Task: estimate the r2SCAN+SOC result for SrCo4B4 in P42/n.
Answer: spin magnetisation 0.25 T